KMnO4 [Pnma], (210) surface, on: anion by r2SCAN+U -> H adsorption energy at an anion site -1.33 eV